Task: estimate the r2SCAN+rVV10 shifted to the HSE06 gap result for CsYCuBr$_5$ [#15].
Answer: photon energy hν at the 1 per micron onset of direct absorption 3.64 eV, computed absorption onset energy minus bandgap 0.07 eV, photon energy hν at the 10 per micron onset of direct absorption 4.07 eV, direct optical absorption coefficient α at λ = 589 nm 0.00 per μm and ideal PCE at 0.5 μm absorber thickness (direct transitions only) 0.8 %

Q: What does r2SCAN shifted to the HSE06 gap give for KCuGaF$_6$ [#14]?
A: The photon energy hν at the 1 per micron onset of direct absorption is 5.00 eV, the computed absorption onset energy minus bandgap is 0.06 eV, the photon energy hν at the 10 per micron onset of direct absorption is 6.25 eV, the direct optical absorption coefficient α at λ = 589 nm is 0.00 per μm and the ideal PCE at 0.5 μm absorber thickness (direct transitions only) is 0.0 %.

Task: estimate the r2SCAN+rVV10 shifted to the HSE06 gap result for LiNO3·3H2O [Cmcm].
Answer: photon energy hν at the 1 per micron onset of direct absorption 5.92 eV, computed absorption onset energy minus bandgap 0.46 eV, photon energy hν at the 10 per micron onset of direct absorption 6.74 eV, direct optical absorption coefficient α at λ = 589 nm 0.00 per μm and ideal PCE at 0.5 μm absorber thickness (direct transitions only) 0.0 %

Q: What does r2SCAN+rVV10 shifted to the HSE06 gap give for GaF$_3$·3H$_2$O [#160]?
A: The photon energy hν at the 1 per micron onset of direct absorption is 8.00 eV, the computed absorption onset energy minus bandgap is 0.25 eV, the photon energy hν at the 10 per micron onset of direct absorption is 9.12 eV, the direct optical absorption coefficient α at λ = 589 nm is 0.00 per μm and the ideal PCE at 0.5 μm absorber thickness (direct transitions only) is 0.0 %.

Q: What does r2SCAN+U shifted to the HSE06 gap give for CrSn(BO3)2 [P-1]?
A: The photon energy hν at the 1 per micron onset of direct absorption is 3.15 eV, the computed absorption onset energy minus bandgap is 0.32 eV, the photon energy hν at the 10 per micron onset of direct absorption is 6.44 eV, the direct optical absorption coefficient α at λ = 589 nm is 0.00 per μm and the ideal PCE at 0.5 μm absorber thickness (direct transitions only) is 3.3 %.

Task: estimate the r2SCAN+U shifted to the HSE06 gap result for Li$_4$MnPdO$_6$ [#5].
Answer: photon energy hν at the 1 per micron onset of direct absorption 3.71 eV, computed absorption onset energy minus bandgap 0.30 eV, photon energy hν at the 10 per micron onset of direct absorption 3.86 eV, direct optical absorption coefficient α at λ = 589 nm 0.00 per μm and ideal PCE at 0.5 μm absorber thickness (direct transitions only) 0.5 %

Task: estimate the r2SCAN+U shifted to the HSE06 gap result for Sr$_3$Ni$_2$O$_6$ [#167].
Answer: photon energy hν at the 1 per micron onset of direct absorption 2.98 eV, computed absorption onset energy minus bandgap 0.07 eV, photon energy hν at the 10 per micron onset of direct absorption 3.34 eV, direct optical absorption coefficient α at λ = 589 nm 0.00 per μm and ideal PCE at 0.5 μm absorber thickness (direct transitions only) 4.8 %

Task: estimate the r2SCAN shifted to the HSE06 gap + SOC result for BaBi$_2$Mo$_4$O$_{16}$ [#15].
Answer: photon energy hν at the 1 per micron onset of direct absorption 3.80 eV, computed absorption onset energy minus bandgap 0.01 eV, photon energy hν at the 10 per micron onset of direct absorption 3.85 eV, direct optical absorption coefficient α at λ = 589 nm 0.00 per μm and ideal PCE at 0.5 μm absorber thickness (direct transitions only) 0.3 %

Q: What does r2SCAN+rVV10 shifted to the HSE06 gap give for Cs$_3$HF$_2$ [#139]?
A: The photon energy hν at the 1 per micron onset of direct absorption is 4.01 eV, the computed absorption onset energy minus bandgap is 0.00 eV, the photon energy hν at the 10 per micron onset of direct absorption is 5.48 eV, the direct optical absorption coefficient α at λ = 589 nm is 0.00 per μm and the ideal PCE at 0.5 μm absorber thickness (direct transitions only) is 0.0 %.

Task: estimate the r2SCAN shifted to the HSE06 gap result for Rb2KHfOF5 [I4mm].
Answer: photon energy hν at the 1 per micron onset of direct absorption 6.18 eV, computed absorption onset energy minus bandgap 0.15 eV, photon energy hν at the 10 per micron onset of direct absorption 8.08 eV, direct optical absorption coefficient α at λ = 589 nm 0.00 per μm and ideal PCE at 0.5 μm absorber thickness (direct transitions only) 0.0 %

Task: estimate the r2SCAN+U+rVV10 shifted to the HSE06 gap result for Tl$_2$PbMnBr$_6$ [#148].
Answer: photon energy hν at the 1 per micron onset of direct absorption 3.91 eV, computed absorption onset energy minus bandgap 0.37 eV, photon energy hν at the 10 per micron onset of direct absorption 4.16 eV, direct optical absorption coefficient α at λ = 589 nm 0.00 per μm and ideal PCE at 0.5 μm absorber thickness (direct transitions only) 0.1 %

Q: What does r2SCAN+U shifted to the HSE06 gap give for SrCuNiF$_6$ [#5]?
A: The photon energy hν at the 1 per micron onset of direct absorption is 5.38 eV, the computed absorption onset energy minus bandgap is 0.81 eV, the photon energy hν at the 10 per micron onset of direct absorption is 7.59 eV, the direct optical absorption coefficient α at λ = 589 nm is 0.00 per μm and the ideal PCE at 0.5 μm absorber thickness (direct transitions only) is 0.0 %.

Task: estimate the r2SCAN shifted to the HSE06 gap result for SrTeO$_3$ [#62].
Answer: photon energy hν at the 1 per micron onset of direct absorption 4.94 eV, computed absorption onset energy minus bandgap 0.20 eV, photon energy hν at the 10 per micron onset of direct absorption 5.28 eV, direct optical absorption coefficient α at λ = 589 nm 0.00 per μm and ideal PCE at 0.5 μm absorber thickness (direct transitions only) 0.0 %

Task: estimate the r2SCAN shifted to the HSE06 gap result for ordered Sn$_{0.5}$Ge$_{0.5}$F$_3$ [#12].
Answer: photon energy hν at the 1 per micron onset of direct absorption 5.93 eV, computed absorption onset energy minus bandgap 0.33 eV, photon energy hν at the 10 per micron onset of direct absorption 6.01 eV, direct optical absorption coefficient α at λ = 589 nm 0.00 per μm and ideal PCE at 0.5 μm absorber thickness (direct transitions only) 0.0 %

Task: estimate the r2SCAN shifted to the HSE06 gap result for HoErAc$_2$O$_6$ [#14] (remark: 4f levels left out).
Answer: photon energy hν at the 1 per micron onset of direct absorption 6.01 eV, computed absorption onset energy minus bandgap 0.17 eV, photon energy hν at the 10 per micron onset of direct absorption 6.63 eV, direct optical absorption coefficient α at λ = 589 nm 0.00 per μm and ideal PCE at 0.5 μm absorber thickness (direct transitions only) 0.0 %

Task: estimate the r2SCAN shifted to the HSE06 gap + SOC result for BaPbCl4 [P4/mmm].
Answer: photon energy hν at the 1 per micron onset of direct absorption 4.35 eV, computed absorption onset energy minus bandgap 0.59 eV, photon energy hν at the 10 per micron onset of direct absorption 4.71 eV, direct optical absorption coefficient α at λ = 589 nm 0.00 per μm and ideal PCE at 0.5 μm absorber thickness (direct transitions only) 0.0 %